Computed values

Calculations on ScO2 in P-1 (+2% uniaxial strain along [001]) with HSE06 yield a theoretical band gap E<sub>g</sub> of 0.0 eV.
With HSE06, we obtain for tetragonal K<sub>4</sub>Al<sub>2</sub>Nb<sub>11</sub>O<sub>20</sub>F in No. 139 a theoretical band gap E<sub>g</sub> of 1.1 eV.
Calculations on a (001)-oriented surface of wolframite-type GaNbO<sub>4</sub> (4.9 Å slab) with HSE06 yield a theoretical band gap E<sub>g</sub> of 4.3 eV.
With HSE06, we obtain for the (10-10) surface of MnFeAs in P-62m (10.7 Å film) a theoretical band gap E<sub>g</sub> of 0.0 eV.
With HSE06, we obtain for monoclinic Cs<sub>2</sub>Li<sub>2</sub>BaBr<sub>6</sub> in No. 12 a theoretical band gap E<sub>g</sub> of 5.5 eV.
Calculations on monoclinic ordered Hf<sub>0.5</sub>Ti<sub>0.5</sub>VN in No. 6 with r²SCAN yield a theoretical band gap E<sub>g</sub> of 0.0 eV.
With SCAN0, we obtain for monoclinic ordered In<sub>0.25</sub>Ga<sub>0.75</sub>P<sub>0.5</sub>Sb<sub>0.5</sub> in No. 9 (remark: doubtful) a theoretical band gap E<sub>g</sub> of 0.8 eV.
With r²SCAN, we obtain for BaZr(AsO4)2 in P-3 a theoretical band gap E<sub>g</sub> of 4.8 eV.